First-principles data

DFT-r2SCAN predicts that ZnZr4P (space group P4/mcc) has a worst-axis resistivity scaling figure of merit ρ_0 × λ of 18.0 ×10⁻¹⁶ Ω m².